Simulation summary

Task: estimate the PBEsol+DMFT result for Hf$_2$ZrTiN$_4$ [Pmmm, no. 47].
Answer: γ$_{el}$ 7.688 mJ/(mol K²)

Q: What does PBEsol+DMFT give for B19 VPt (at p = 10 GPa)?
A: The γ$_{el}$ is 5.954 mJ/(mol K²).

Q: What does PBEsol+DMFT give for Hf2Ni [I4/mcm]?
A: The γ$_{el}$ is 6.195 mJ/(mol K²).

Q: What does PBEsol+DMFT give for V$_6$AlGe [Pm$\bar{3}$, no. 200]?
A: The γ$_{el}$ is 62.696 mJ/(mol K²).